Computed values

formula, theory, remark, electron barrier [eV], hole barrier [eV]
film of V3B2(110) [P4/mbm] on Te4O9(0001) [R-3], r²SCAN+rVV10 with HSE06 band edges, this method failed a lab check: a barrier's change between two metals on one substrate, 0.971, 2.65
Sc3Si5/Si(110) stack, r²SCAN with HSE06 band edges, this method failed its lab check, 0.73, 0.39
film of Hf3Te2(001) [I4/mmm] on PrNbO4(110) [C2/c], r²SCAN+rVV10 with HSE06 band edges, this method failed a lab check: a barrier's change between two metals on one substrate; 4f levels left out, 3.34, 1.90
Ti/Ga2AsSb(110) stack, r²SCAN with HSE06 band edges, this method failed a lab check: a barrier's change between two contacts on one III–V crystal; this method failed a lab check: a barrier's change between two nitrides or other such compounds on Si or Ge, 0.09, 0.32